Computed values

Compound	Functional	Work of separation (WoS) [J m⁻²]	d_min (film–substrate) [Å]	Work function of YCu₅ minus that of MoP [eV]
YCu₅(11-21) [P6/mmm] on top of MoP(10-11) [P-6m2]	r²SCAN+rVV10	3.48	2.33	-0.40